First-principles data

DFT-PBEsol predicts that cubic KAgO (space group No. 216) has a unit cell volume of 214.1 Å³ and a number of formula units Z of 4.
DFT-r2SCAN predicts that Ag3Al5 (space group R3m) has a unit cell volume (hexagonal axes) of 393.6 Å³ and a number of formula units Z of 3.
r2SCAN+rVV10 predicts that triclinic TcCCl₇ (space group No. 2) has a unit cell volume of 422.6 Å³ and a number of formula units Z of 2.
DFT-r2SCAN predicts that MoAu (space group Pm-3m) has a unit cell volume (Z = 1) of 33.48 Å³.
DFT-PBE gives trigonal TaWN₂ (space group No. 156) a unit cell volume (Z = 2) of 100.6 Å³.
HSE06+D3 predicts that Cu2HgSiTe4 (space group I-42m) has a unit cell volume of 427.4 Å³ and a number of atoms in the cell of 16.
optB88-vdW gives TaGaOCl4 (space group C2) a unit cell volume (Z = 2) of 312.4 Å³.
DFT-r2SCAN gives hexagonal Hf₂IrAl₃ (space group No. 194) a unit cell volume of 199.3 Å³, a number of atoms in the cell of 12 and a volume per atom of 16.61 Å³.
MACE-MPA-0 (machine-learned potential) gives Sc3Zr3FeTe2 (space group Amm2) a unit cell volume (18 atoms) of 386.6 Å³.
DFT-r2SCAN gives Ba2AgAuAsP (space group Cm) a unit cell volume of 643.9 Å³ and a number of formula units Z of 4.
DFT-r2SCAN predicts that tetragonal CePd₂Ge₂ (space group No. 139) has a unit cell volume (10 atoms) of 190.5 Å³.
MACE-MPA-0 (machine-learned potential) gives SrGeSb2O8 (space group C2/m) a unit cell volume (Z = 2) of 362.2 Å³.
DFT-r2SCAN predicts that orthorhombic La₆Ga₂Si (space group No. 71) has a unit cell volume of 1110 Å³ and a number of atoms in the cell of 36.
r2SCAN+rVV10 predicts that rhombohedral Na₂Li₂MgP₂ (space group No. 166) has a unit cell volume (hexagonal axes) of 370.0 Å³ and a number of atoms in the cell of 21.
DFT-r2SCAN gives orthorhombic CuHfSnS₄ (space group No. 74) a unit cell volume (Z = 4) of 587.2 Å³.
DFT-PBEsol predicts that rhombohedral zirconium germanate (space group No. 166) has a unit cell volume (hexagonal axes) of 179.4 Å³, a number of formula units Z of 3 and a volume per atom of 9.968 Å³.
DFT-PBEsol gives hexagonal W₃GaC₂ (space group No. 194) a unit cell volume (12 atoms) of 146.8 Å³.
r2SCAN+rVV10 gives monoclinic CrBi₃As (space group No. 4) a unit cell volume of 2246 Å³ and a number of formula units Z of 16.
DFT-PBEsol predicts that TiHfS4 (space group Cmmm) has a unit cell volume of 246.0 Å³ and a number of formula units Z of 2.
HSEsol gives AgSn2 (space group P63/mmc) a unit cell volume (Z = 2) of 138.7 Å³.
rev-vdW-DF2 gives rhombohedral GaBr₃Cl₆ (space group No. 148) a unit cell volume (hexagonal axes) of 832.5 Å³ and a number of formula units Z of 3.
RPBE gives GaAlSb2 (space group P3m1) a unit cell volume of 123.4 Å³ and a number of formula units Z of 1.
r2SCAN+D3(BJ) predicts that monoclinic tin(IV) fluoride (space group No. 15) has a unit cell volume (20 atoms) of 229.6 Å³.
r2SCAN+SOC predicts that monoclinic Pd₄SiGe₃ (space group No. 11) has a unit cell volume of 252.8 Å³ and a number of atoms in the cell of 16.
DFT-r2SCAN gives NaIn2GaI4 (space group P2/m) a unit cell volume (8 atoms) of 309.1 Å³.
DFT-PBEsol predicts that trigonal Zr₂Ni₄GaSb (space group No. 164) has a unit cell volume of 118.9 Å³, a number of atoms in the cell of 8 and a volume per atom of 14.86 Å³.
DFT-r2SCAN predicts that hexagonal Pd₃Ir₃GeSi₂ (space group No. 174) has a unit cell volume (Z = 1) of 129.8 Å³.
PBE+D3(BJ) predicts that zinc-blende cadmium sulfide has a unit cell volume (8 atoms) of 200.3 Å³.
SevenNet-l3i5 (machine-learned potential) predicts that FeCN2 (space group Cmcm) (remark: doubtful) has a unit cell volume (16 atoms) of 167.9 Å³.
DFT-r2SCAN predicts that tetragonal LuSc₃Nb₄Si₄ (space group No. 107) has a unit cell volume (Z = 2) of 453.1 Å³.
Stillinger-Weber (force field) gives rhombohedral CdHgS₂ (space group No. 160) a unit cell volume (hexagonal axes) of 299.9 Å³ and a number of formula units Z of 3.
PET-OMat-S (machine-learned potential) predicts that cubic MnIr₂Ge (space group No. 225) has a unit cell volume (16 atoms) of 229.6 Å³.